Crystal, Symmetry, Functional, Result
Ga1 La2 Pd6 Si1, "Pmmn, No. 59", DFT-r2SCAN, interband ε2 (3 eV) 11; interband ε2 (5 eV) 6.4
FeIr2, I4/mmm, DFT-r2SCAN, interband ε2 (3 eV) 22; interband ε2 (5 eV) 7.3
Co1 La4 Ru3 Si4, "P-4m2, No. 115", DFT-r2SCAN, interband ε2 (3 eV) 14; interband ε2 (5 eV) 8.8
TiNbMoGa, P4mm, DFT-r2SCAN, interband ε2 (3 eV) 22; interband ε2 (5 eV) 13
Ga3 Ru1 Si2 Y3, "P-62m, No. 189", DFT-r2SCAN, interband ε2 (0.5 eV) 15; interband ε2 (0.75 eV) 21; interband ε2 (1 eV) 18; interband ε2 (1.25 eV) 21; interband ε2 (1.5 eV) 21; interband ε2 (2 eV) 18
C1 In2 P1 Zr4, "P-3m1, No. 164", DFT-r2SCAN, interband ε2 (3 eV) 12; interband ε2 (5 eV) 9.6
N3 Y4 Zn1, "P63/mmc, No. 194", DFT-r2SCAN, interband ε2 (3 eV) 6.4; interband ε2 (5 eV) 4.4
Ge1 In1 Pt2, "Pmmn, No. 59", DFT-r2SCAN, interband ε2 (3 eV) 10; interband ε2 (5 eV) 8.6
Br7 Cs3 In2, "I4/mmm, No. 139", r²SCAN+rVV10, interband ε2 (3 eV) 0.24; interband ε2 (5 eV) 1.9
Ca6 Mg1 Zn5, "Cmmm, No. 65", DFT-r2SCAN, interband ε2 (0.5 eV) 48; interband ε2 (0.75 eV) 15; interband ε2 (1 eV) 7.8; interband ε2 (1.25 eV) 4.9; interband ε2 (1.5 eV) 4.2; interband ε2 (2 eV) 11
Al1 Au3 Sc1, "C2/m, No. 12", DFT-r2SCAN, interband ε2 (3 eV) 13; interband ε2 (5 eV) 9.1
Hf1 Rh1 Zn2, "Pmmn, No. 59", DFT-r2SCAN, interband ε2 (3 eV) 14; interband ε2 (5 eV) 13
B5 Eu2 Os3, "C2, No. 5", DFT-r2SCAN, interband ε2 (0.5 eV) 42; interband ε2 (0.75 eV) 23; interband ε2 (1 eV) 19; interband ε2 (1.25 eV) 15; interband ε2 (1.5 eV) 15; interband ε2 (2 eV) 14
Ni1 P1 Ti2, "P21/m, No. 11", DFT-r2SCAN, interband ε2 (0.5 eV) 66; interband ε2 (0.75 eV) 57; interband ε2 (1 eV) 32; interband ε2 (1.25 eV) 23; interband ε2 (1.5 eV) 22; interband ε2 (2 eV) 18
Nb2 Ru1, "P-3m1, No. 164", DFT-r2SCAN, interband ε2 (3 eV) 23; interband ε2 (5 eV) 16
YNi3P2, C2/m, DFT-r2SCAN, interband ε2 (0.5 eV) 65; interband ε2 (0.75 eV) 46; interband ε2 (1 eV) 31; interband ε2 (1.25 eV) 20; interband ε2 (1.5 eV) 14; interband ε2 (2 eV) 13
Pt2 Sb3 Sr3, "Cmcm, No. 63", r²SCAN+rVV10, interband ε2 (0.5 eV) 20; interband ε2 (0.75 eV) 16; interband ε2 (1 eV) 13; interband ε2 (1.25 eV) 12; interband ε2 (1.5 eV) 11; interband ε2 (2 eV) 13
La3O2N, Fddd, DFT-r2SCAN, interband ε2 (0.5 eV) 7.4; interband ε2 (0.75 eV) 1.9; interband ε2 (1 eV) 0.70; interband ε2 (1.25 eV) 0.33; interband ε2 (1.5 eV) 0.18; interband ε2 (2 eV) 0.49
Al12 Ba1 Pd6, "R-3m, No. 166", DFT-r2SCAN, interband ε2 (3 eV) 15; interband ε2 (5 eV) 6.0
Sr2Mg6Ga3, P-62m, DFT-r2SCAN, interband ε2 (0.5 eV) 95; interband ε2 (0.75 eV) 49; interband ε2 (1 eV) 30; interband ε2 (1.25 eV) 25; interband ε2 (1.5 eV) 21; interband ε2 (2 eV) 14
NiIrCuSn, F-43m, DFT-r2SCAN, interband ε2 (0.5 eV) 42; interband ε2 (0.75 eV) 22; interband ε2 (1 eV) 22; interband ε2 (1.25 eV) 23; interband ε2 (1.5 eV) 17; interband ε2 (2 eV) 12
Ge4 Ir1 Pt3 Sr2, "P-4m2, No. 115", DFT-r2SCAN, interband ε2 (0.5 eV) 51; interband ε2 (0.75 eV) 50; interband ε2 (1 eV) 31; interband ε2 (1.25 eV) 31; interband ε2 (1.5 eV) 29; interband ε2 (2 eV) 16
ScZrSi2, Amm2, DFT-r2SCAN, interband ε2 (0.5 eV) 32; interband ε2 (0.75 eV) 30; interband ε2 (1 eV) 24; interband ε2 (1.25 eV) 23; interband ε2 (1.5 eV) 19; interband ε2 (2 eV) 16
Al5 Ba1 Pt2, "Immm, No. 71", DFT-r2SCAN, interband ε2 (3 eV) 11; interband ε2 (5 eV) 6.8